With PBEsol+U, we obtain for Mg2PAs3 (Cmc21) a cell volume of 582.1 Å³ and a number of formula units Z of 4.